Simulation summary

Y4AuCd intermetallic (P4/mmm, No. 123) by MACE-MPA-0 (machine-learned potential) → cell volume V (6 atoms) 168.2 Å³
BaRhZn3 intermetallic (Pm-3m, No. 221) by r2SCAN meta-GGA → cell volume V (Z = 1) 114.8 Å³, volume per atom 22.97 Å³